Calculations on Pt₄Ti₃ in No. 139 with PET-OMat-S (machine-learned potential) yield a cell volume V of 225.6 Å³, a number of formula units Z of 2 and a volume per atom of 16.11 Å³.
Calculations on C₁₃H₆F₄O₄Te in No. 19 with r2SCAN+D3(BJ) yield a unit cell volume (Z = 4) of 1272 Å³ and a volume per atom of 11.35 Å³.
With Stillinger-Weber (force field), we obtain for CdS₂Zn in No. 115 a unit-cell volume of 88.63 Å³, a number of formula units Z of 1 and a volume per atom of 22.16 Å³.
With LAK, we obtain for In₂NbO₈Sb in No. 3 a volume of the unit cell of 149.3 Å³, a number of atoms in the cell of 12 and a volume per atom of 12.44 Å³.
Calculations on Hf2Ir2CoNiAl2 in P-4m2 with SevenNet-l3i5 (machine-learned potential) (remark: doubtful: it relaxed to a cell whose proportions differ from the given one's by over 8%) yield a unit cell volume of 119.9 Å³ and a number of atoms in the cell of 8.
Calculations on Ir₃Nb in No. 194 with r²SCAN yield a cell volume of 119.0 Å³, a number of atoms in the cell of 8 and a volume per atom of 14.87 Å³.
Calculations on As₂Ba₂MnO₈ in No. 2 with r2SCAN+U yield a unit cell volume of 207.6 Å³ and a number of formula units Z of 1.
Calculations on Pd₄Sr₃Zn₂ in No. 12 with r²SCAN yield a cell volume V (Z = 2) of 414.4 Å³.